DFT results

At the r2SCAN level, a (001)-oriented surface of Zr2CN in P4/mmm, no. 123 (outermost layer ZrN, subsurface ZrC) shows a work function φ of 2.21 eV.